With LAK, we obtain for copper a cell volume V (4 atoms) of 48.65 Å³.

Calculations on CdMg3Se4 [Pmm2] with AM05 yield a cell volume V of 219.3 Å³, a number of formula units Z of 1 and a volume per atom of 27.42 Å³.

Calculations on SrCo2Ge2 [Fmmm, orthorhombic] with AM05 yield a cell volume V (20 atoms) of 338.7 Å³.

With r2SCAN, we obtain for WRh2Ni [I4/mmm, tetragonal] a cell volume V of 107.5 Å³ and a number of atoms in the cell of 8.

Calculations on Mo2GaC [P-6m2, hexagonal] with HSE06 yield a cell volume V (Z = 1) of 51.43 Å³.

Calculations on MgPd7As2 [I4/mmm, tetragonal] with r2SCAN yield a cell volume V of 321.6 Å³ and a number of atoms in the cell of 20.

Calculations on TiMo3Sn2 [Pmm2, orthorhombic] with r2SCAN yield a cell volume V (Z = 13) of 1675 Å³.

With PBE, we obtain for Ru8RhNi7As8 [Fm-3m, cubic] a cell volume V (Z = 4) of 1457 Å³.